Calculated properties

NiPd3Sb8 (space group R-3) was studied in r²SCAN, where its bulk resistivity times mean free path along the axis where the product is largest equals 32.6 ×10⁻¹⁶ Ω m².

Zr2Nb2Au (space group I4/mmm) was studied in r²SCAN, where its bulk resistivity times mean free path along the axis where the product is largest equals 17.9 ×10⁻¹⁶ Ω m².

Within r²SCAN, NbMnNi6 (space group P4/mmm) is found to have a bulk resistivity times mean free path along the axis where the product is largest of 26.3 ×10⁻¹⁶ Ω m² and a degree of spin polarization of the current of 26 %.

Sc2Rh3Ir3 (space group Pmmm) was studied in r²SCAN, where its bulk resistivity times mean free path along the axis where the product is largest equals 8.84 ×10⁻¹⁶ Ω m².

YScIn (space group P63/mmc) was studied in r²SCAN, where its bulk resistivity times mean free path along the axis where the product is largest equals 22.0 ×10⁻¹⁶ Ω m² and its degree of spin polarization of the current equals 42 %.

Within r²SCAN, SrNiIrGe2 (space group I-4m2) is found to have a bulk resistivity times mean free path along the axis where the product is largest of 17.9 ×10⁻¹⁶ Ω m².

Cr5Fe3 (space group Cmmm) was studied in r²SCAN, where its bulk resistivity times mean free path along the axis where the product is largest equals 121 ×10⁻¹⁶ Ω m².

La2RhSn2 (space group C2/m) was studied in r²SCAN, where its bulk resistivity times mean free path along the axis where the product is largest equals 76.9 ×10⁻¹⁶ Ω m².

Within r²SCAN, Mg5Ga2Bi (space group I4/mcm) is found to have a bulk resistivity times mean free path along the axis where the product is largest of 23.5 ×10⁻¹⁶ Ω m².

Ti6IrTe2 (space group P-62m) was studied in r²SCAN, where its bulk resistivity times mean free path along the axis where the product is largest equals 46.3 ×10⁻¹⁶ Ω m².

Sr2Ir4SnAs3 (space group P-4m2) was studied in r²SCAN, where its bulk resistivity times mean free path along the axis where the product is largest equals 33.6 ×10⁻¹⁶ Ω m².

Within r²SCAN, Zr2CoRh (space group P21/m) is found to have a bulk resistivity times mean free path along the axis where the product is largest of 32.9 ×10⁻¹⁶ Ω m².

CaAg3Sb2 (space group Immm) was studied in r²SCAN, where its bulk resistivity times mean free path along the axis where the product is largest equals 204 ×10⁻¹⁶ Ω m².

Co3Ga4 (space group C2/m) was studied in r²SCAN, where its bulk resistivity times mean free path along the axis where the product is largest equals 44.2 ×10⁻¹⁶ Ω m² and its degree of spin polarization of the current equals 93 %.

CaHf2F11 (space group Ibam) was studied in r²SCAN, where its bulk resistivity times mean free path along the axis where the product is largest equals 119 ×10⁻¹⁶ Ω m² and its degree of spin polarization of the current equals -100 %.

Within r²SCAN, Ta6MnFe (space group I4/mmm) is found to have a bulk resistivity times mean free path along the axis where the product is largest of 24.5 ×10⁻¹⁶ Ω m².

Within r²SCAN+rVV10, La6SbAs3S2 (space group C2/m) is found to have a bulk resistivity times mean free path along the axis where the product is largest of 29.4 ×10⁻¹⁶ Ω m².

Co2Si (space group Pbcm) was studied in r²SCAN, where its bulk resistivity times mean free path along the axis where the product is largest equals 40.2 ×10⁻¹⁶ Ω m².

Li2CrTiSe4 (space group P2/m) was studied in r²SCAN, where its bulk resistivity times mean free path along the axis where the product is largest equals 512 ×10⁻¹⁶ Ω m² and its degree of spin polarization of the current equals 100 %.

CaPtSn4 (space group P21/m) was studied in r²SCAN, where its bulk resistivity times mean free path along the axis where the product is largest equals 27.1 ×10⁻¹⁶ Ω m².

La4GaCBi (space group Cmcm) was studied in r²SCAN, where its bulk resistivity times mean free path along the axis where the product is largest equals 126 ×10⁻¹⁶ Ω m².

Within r²SCAN, SrNiPtSi2 (space group I-4m2) is found to have a bulk resistivity times mean free path along the axis where the product is largest of 13.7 ×10⁻¹⁶ Ω m².

Ca2RuPt3Si4 (space group P-4m2) was studied in r²SCAN, where its bulk resistivity times mean free path along the axis where the product is largest equals 28.8 ×10⁻¹⁶ Ω m².

Within r²SCAN, Sr2MgIr2Ga (space group Ibam) is found to have a bulk resistivity times mean free path along the axis where the product is largest of 99.3 ×10⁻¹⁶ Ω m².